Crystal & Symmetry & Functional & Result \\
\hline
orthorhombic MgLu$_3$Rh$_3$Zn$_2$ & Amm2 & r2SCAN & volume of the unit cell 332.5 Å³; number of formula units Z 2 \\
rhombohedral Ti$_5$GeC$_2$N$_2$ & R$\bar{3}$m & r2SCAN & volume of the unit cell (hexagonal axes, Z = 3) 334.5 Å³ \\
tetragonal PbTi$_2$SnO$_6$ & P4/mmm & LDA & volume of the unit cell (Z = 1) 116.8 Å³; volume per atom 11.68 Å³ \\
orthorhombic SbB$_5$O$_8$F$_2$ & Cmc2$_1$ & r2SCAN & volume of the unit cell 668.8 Å³; number of atoms in the cell 64 \\
monoclinic (CH$_7$N$_4$)$_2$(C$_3$H$_2$N$_8$) & P2$_1$ & r2SCAN & volume of the unit cell 663.8 Å³; number of atoms in the cell 74 \\
tetragonal YPt$_2$Si$_2$ & P4/nmm & PBEsol & volume of the unit cell (10 atoms) 168.9 Å³ \\
CuPbSeTe & Pmn21 & rVV10 & volume of the unit cell (Z = 2) 232.7 Å³; volume per atom 29.09 Å³ \\
NiAs-type ScTe & - & r2SCAN+rVV10 & volume of the unit cell 101.2 Å³; number of formula units Z 2; volume per atom 25.31 Å³ \\
InMo & Pm-3m & PBE & volume of the unit cell (2 atoms) 36.39 Å³; volume per atom 18.19 Å³ \\
monoclinic MnB$_4$ & P2$_1$/c & r2SCAN & volume of the unit cell (20 atoms) 144.0 Å³ \\
orthorhombic Ga$_2$AlP$_2$N & Imm2 & BEEF-vdW & volume of the unit cell 205.9 Å³; number of atoms in the cell 12 \\
tetragonal CeLi$_2$Au$_3$ & P4/mmm & PBEsol+U & volume of the unit cell (6 atoms) 102.7 Å³; volume per atom 17.12 Å³ \\
cubic LaIrF$_6$ & Fm$\bar{3}$m & r2SCAN & volume of the unit cell 646.4 Å³; number of atoms in the cell 32; volume per atom 20.20 Å³ \\
tetragonal WV$_4$ & I4/m & PET-OMAD-S (machine-learned potential) & volume of the unit cell (Z = 2) 135.1 Å³ \\
sillimanite (Al$_2$SiO$_5$) & Pnma & HSE06 & volume of the unit cell 332.2 Å³; number of atoms in the cell 32 \\
trigonal Mn$_7$Pt$_2$I$_{14}$ & P$\bar{3}$ & r2SCAN+U+rVV10 & volume of the unit cell (23 atoms) 750.0 Å³ \\
trigonal In$_2$Cr$_3$Cl$_8$ & P$\bar{3}$m1 & r2SCAN+rVV10 & volume of the unit cell 676.8 Å³; number of atoms in the cell 26; volume per atom 26.03 Å³ \\
monoclinic Cu$_2$Br$_3$F & C2/m & r2SCAN+U+rVV10 & volume of the unit cell (Z = 4) 545.8 Å³ \\
B2 ZrRu & - & PBEsol & volume of the unit cell 33.77 Å³; number of formula units Z 1; volume per atom 16.88 Å³ \\
orthorhombic SrMn$_2$O$_4$ & Ama2 & PBE+U & volume of the unit cell 345.8 Å³; number of atoms in the cell 28 \\
monoclinic ScGaO$_3$ & C2/m & MACE-MPA-0 (machine-learned potential) & volume of the unit cell (Z = 4) 242.7 Å³ \\
monoclinic RhTeCl & C2/m & r2SCAN+D4 & volume of the unit cell (Z = 4) 281.9 Å³ \\
hexagonal HfPo & P6$_3$/mmc & WC & volume of the unit cell 100.2 Å³; number of atoms in the cell 4 \\
orthorhombic Lu$_2$Fe$_2$O$_5$ & Pbam & PBE+U & volume of the unit cell (Z = 2) 212.9 Å³ \\